First-principles data

β-zirconium was studied in r2SCAN meta-GGA, where its unit cell volume equals 45.76 Å³, its number of atoms in the cell equals 2 and its volume per atom equals 22.88 Å³.
Within r2SCAN meta-GGA, Tl₃LaTe₂O₉ in P6₃/mmc, no. 194 is found to have a unit cell volume (30 atoms) of 495.6 Å³.
Within MACE-MPA-0 (machine-learned potential), cadmium selenite (CdSeO₃) in R3̄c, no. 167 is found to have a unit cell volume (hexagonal axes) of 457.4 Å³ and a number of formula units Z of 6.
Within r2SCAN meta-GGA, Na₃Tm₂YO₆ in C2/m, no. 12 is found to have a unit cell volume of 320.9 Å³ and a number of formula units Z of 2.